Within DFT-r2SCAN, IrVGe (P6̄m2, #187) is found to have an imaginary part of the interband dielectric function at 3 eV of 19 and an imaginary part of the interband dielectric function at 5 eV of 11.

Within DFT-r2SCAN, Ta₂Ca₄O₉ (P3̄c1, #165) is found to have an in-plane (ab) hole effective mass of 20 m_e.

C₂₂H₁₅ClN₂ (P1̄, #2) was studied in r2SCAN+rVV10, where its formation energy relative to the convex hull equals 237 meV/atom, its crystal binding energy relative to isolated atoms equals 5.36 eV atom⁻¹ and its ρ equals 1.42 g/cm³.

Within GFN1-xTB (tight binding), InAlGa₂P₄ (Amm2, #38) is found to have a lowest zone-centre optic mode frequency (negative when imaginary) of 56.46 cm^-1.

The (111) surface of B2 PdAl (Pm-3m) (ending in half a plane of Pd over Al) was studied in DFT-r2SCAN, where its out-of-plane displacement of outer palladium atoms (positive away from the slab centre) equals -0.33 Å.

Within DFT-r2SCAN, IrRu₃V (P2₁/m, #11) is found to have an absolute local spin moment on V including SOC of 0.55 μ_B and a total spin moment (SOC included) of 0.43 μB per formula unit.

Within DFT-r2SCAN, 119Sn Mössbauer spectroscopy of simple cubic Sn is found to have a δ(Sn) relative to CaSnO₃ or SnO₂ of 2.44 mm/s and an electric quadrupole splitting at the tin nucleus of 0.00 mm/s.

Within DFT-r2SCAN, B11 TiAg (P4/nmm) is found to have a λ_e-ph of 0.17, a proportion of the total e-ph coupling strength λ carried by the three lowest-lying branches of 29 %, a superconducting critical temperature T_c of 0.00 K, an anisotropic superconducting transition temperature of 0.00 K, a γ (with electron-phonon mass enhancement) of 1.8 mJ/(K² mol of formula units) and a total DOS at the Fermi level (both spins) of 0.33 per eV per atom.

Within DFT-r2SCAN, Cu₅Te₂Se₂ (C2/m, #12) is found to have a 4p-projected electron count per Se site in the occupied bands of 4.8 and an occupied Se 4p band centre relative to E_F of -3.69 eV.

Within DFT-r2SCAN, paired N-on-Y and Y-on-N antisites in Y₆N₅ (C2/m, #12) (charge: 0) (remark: ends as another defect, in which an exchanged atom lies far from the site that it was given) is found to have an energy cost of swapping two nearby atoms of 10.64 eV.

LaCe3Ti4O12 (Pm) was studied in r2SCAN+U, where its V_zz(La) equals -9.87 ×10²¹ V/m², its η of the EFG at La equals 0.78, its magnitude of e²qQ/h at the La site equals 49.1 MHz and its position of the highest-frequency peak in the lanthanum NQR spectrum equals 9.85 MHz.

InNi₂Y₂ (P4/mbm, #127) was studied in DFT-r2SCAN, where its average Bader volume of Y equals 15.7 Å^3, its average Bader volume of Ni equals 20.3 Å^3 and its average Bader volume of In equals 27.6 Å^3.

Sn₄NiFe (P4/mcc, #124) was studied in DFT-r2SCAN, where its V_zz(Sn) equals -9.78 ×10²¹ V/m² and its η of the EFG at Sn equals 0.21.

ZrSb2O6F2 (P-3m1) was studied in rVV10, where its harmonic mean of the directional hole effective masses equals 2.655 m_e, its Hill shear modulus equals 21.45 GPa, its polycrystalline Young's modulus (Hill) equals 55.49 GPa, its second-order elastic constant C11 equals 149.7 GPa and its second-order elastic constant C12 equals 90.62 GPa.

Within SG4, BaPt2Sb2 (I4/mmm) is found to have a V/N of 24.4 Å³ per atom.

Within DFT-r2SCAN, Ca2Pt2Ga3Sn (Cm) is found to have a real permittivity ε′ at 633 nm of -1.4 and an optical dielectric constant (imaginary part, 633 nm) of 16.